{"compound": "orthorhombic NbCo₂Ir", "space_group": "Cmcm, #63", "method": "r2SCAN", "log moment slope with log volume": 2.75, "hydrostatic bulk modulus [GPa]": 218}
{"compound": "MnVSe4", "space_group": "C2/m", "method": "r2SCAN+rVV10", "log moment slope with log volume": 0.33, "hydrostatic bulk modulus [GPa]": 36.3}
{"compound": "tetragonal SrMnPdAs₂", "space_group": "I4̄m2, #119", "method": "r2SCAN", "log moment slope with log volume": 0.37, "hydrostatic bulk modulus [GPa]": 57.8}
{"compound": "tetragonal Ti₂PdSn", "space_group": "P4/mmm, #123", "method": "r2SCAN", "log moment slope with log volume": 0.54, "hydrostatic bulk modulus [GPa]": 135}
{"compound": "orthorhombic La₃Sc₂Zn₃", "space_group": "Immm, #71", "method": "r2SCAN", "log moment slope with log volume": 0.98, "hydrostatic bulk modulus [GPa]": 48.7}
{"compound": "triclinic MnP₂S₈", "space_group": "P1̄, #2", "method": "r2SCAN+rVV10", "log moment slope with log volume": 0.31, "hydrostatic bulk modulus [GPa]": 16.3}
{"compound": "cubic CrMnCoGa", "space_group": "F4̄3m, #216", "method": "r2SCAN", "log moment slope with log volume": 0.96, "hydrostatic bulk modulus [GPa]": 124}
{"compound": "tetragonal Pt₂NiAl", "space_group": "P4/mmm, #123", "method": "r2SCAN", "log moment slope with log volume": 1.02, "hydrostatic bulk modulus [GPa]": 228}
{"compound": "SrMnRhAs2", "space_group": "I-4m2", "method": "r2SCAN", "log moment slope with log volume": 0.39, "hydrostatic bulk modulus [GPa]": 67.7}
{"compound": "Ti2AgZn", "space_group": "P4/mmm", "method": "r2SCAN", "log moment slope with log volume": 0.97, "hydrostatic bulk modulus [GPa]": 115}
{"compound": "monoclinic Y₅Zr", "space_group": "Cm, #8", "method": "r2SCAN", "log moment slope with log volume": 1.17, "hydrostatic bulk modulus [GPa]": 46.0}
{"compound": "MnPd4", "space_group": "I4/m", "method": "r2SCAN", "log moment slope with log volume": 0.27, "hydrostatic bulk modulus [GPa]": 165}
{"compound": "CrSb2Se4", "space_group": "C2/m", "method": "r2SCAN+rVV10", "log moment slope with log volume": 0.04, "hydrostatic bulk modulus [GPa]": 25.9}
{"compound": "orthorhombic Yb₂Ni₃B₆", "space_group": "Cmmm, #65", "method": "r2SCAN", "log moment slope with log volume": -0.39, "hydrostatic bulk modulus [GPa]": 187}
{"compound": "trigonal Sr₃Mn₂WO₉", "space_group": "P3̄m1, #164", "method": "r2SCAN+U", "log moment slope with log volume": 0.29, "hydrostatic bulk modulus [GPa]": 158}
{"compound": "monoclinic CoNiPd", "space_group": "C2/m, #12", "method": "r2SCAN", "log moment slope with log volume": 0.38, "hydrostatic bulk modulus [GPa]": 200}
{"compound": "CrFePd4", "space_group": "P4/mmm", "method": "r2SCAN", "log moment slope with log volume": 0.53, "hydrostatic bulk modulus [GPa]": 166}
{"compound": "L10 NiCu", "space_group": "P4/mmm", "method": "r2SCAN", "log moment slope with log volume": 2.05, "hydrostatic bulk modulus [GPa]": 192}
{"compound": "VCr2B4", "space_group": "Immm", "method": "r2SCAN", "log moment slope with log volume": 6.66, "hydrostatic bulk modulus [GPa]": 223}
{"compound": "cubic GdMg₂Ag", "space_group": "Fm3̄m, #225", "method": "r2SCAN", "log moment slope with log volume": 0.18, "hydrostatic bulk modulus [GPa]": 49.7}
{"compound": "cubic Ca₃Fe₄Ge₄", "space_group": "I4̄3m, #217", "method": "r2SCAN", "log moment slope with log volume": 0.83, "hydrostatic bulk modulus [GPa]": 75.4}
{"compound": "tetragonal Ni₄Pt₅", "space_group": "I4/mmm, #139", "method": "r2SCAN", "log moment slope with log volume": 0.93, "hydrostatic bulk modulus [GPa]": 226}
{"compound": "tetragonal Fe₂NiAu", "space_group": "P4/mmm, #123", "method": "r2SCAN", "log moment slope with log volume": 0.44, "hydrostatic bulk modulus [GPa]": 177}
{"compound": "FeAl3", "space_group": "Cmcm", "method": "r2SCAN", "log moment slope with log volume": 2.66, "hydrostatic bulk modulus [GPa]": 109}
{"compound": "orthorhombic V₅Ru₆Zn", "space_group": "Immm, #71", "method": "r2SCAN", "log moment slope with log volume": 5.68, "hydrostatic bulk modulus [GPa]": 254}
{"compound": "orthorhombic ZnMnAlS₄", "space_group": "Imma, #74", "method": "r2SCAN", "log moment slope with log volume": 0.40, "hydrostatic bulk modulus [GPa]": 88.4}
{"compound": "tetragonal Rh₄PdPt₅", "space_group": "P4/mmm, #123", "method": "r2SCAN", "log moment slope with log volume": 7.13, "hydrostatic bulk modulus [GPa]": 242}
{"compound": "monoclinic V₅Se₄", "space_group": "C2/m, #12", "method": "r2SCAN", "log moment slope with log volume": 0.95, "hydrostatic bulk modulus [GPa]": 60.1}
{"compound": "trigonal Ni₂H", "space_group": "P3̄m1, #164", "method": "r2SCAN", "log moment slope with log volume": 2.33, "hydrostatic bulk modulus [GPa]": 211}
{"compound": "orthorhombic Sc₅Ta", "space_group": "Amm2, #38", "method": "r2SCAN", "log moment slope with log volume": 0.18, "hydrostatic bulk modulus [GPa]": 70.6}
{"compound": "triclinic Ti₂VS₆", "space_group": "P1̄, #2", "method": "r2SCAN+rVV10", "log moment slope with log volume": 0.13, "hydrostatic bulk modulus [GPa]": 32.7}
{"compound": "tetragonal ScTa₂Fe₃", "space_group": "P4/mmm, #123", "method": "r2SCAN", "log moment slope with log volume": 2.51, "hydrostatic bulk modulus [GPa]": 158}